DFT results

r²SCAN gives YCu$_5$Si$_3$ in Pnma, no. 62 a total magnetic moment per formula unit of 0.00 μB.
r²SCAN gives HfCrGe in P$\bar{6}$2m, no. 189 a magnetic moment per formula unit of 2.0 μB.
r²SCAN gives Mg$_3$Er in Fm$\bar{3}$m, no. 225 (remark: other calculations of this phase find no net moment) a total magnetic moment per formula unit of 2.77 μB.
PBE predicts that Zr$_2$CrCN$_2$ in P$\bar{3}$m1, no. 164 (remark: another spin order may be lower) has a magnetic moment of 2.35 μB/formula unit.
r²SCAN gives Mg4Rh3PtAl in I4mm a net magnetic moment of 0.00 μB/formula unit.
r²SCAN gives CaTeF$_6$ in P1, no. 1 a total magnetic moment of 0.00 μB per formula unit.
r²SCAN predicts that CaAs in P$\bar{6}$2m, no. 189 has a magnetic moment of 0.00 μB/formula unit.
r²SCAN gives NaLiMoO$_4$ in Pnma, no. 62 a total spin moment per formula unit of 0.00 μB.
r²SCAN predicts that LiFe$_2$Ga$_3$O$_8$ in Pmna, no. 53 has a magnetic moment per formula unit of 0.00 μB.
r²SCAN+rVV10 gives Hg3MoO4 in C2/c a total spin moment of 0.00 μB per formula unit.
WC gives B20 MnSi a net magnetic moment of 0.91 μB per formula unit.
r²SCAN+U+rVV10 predicts that Mn5Ga2Cl12 in Pm (remark: the magnetic order is undecided) has a total magnetic moment of 25.00 μB per formula unit.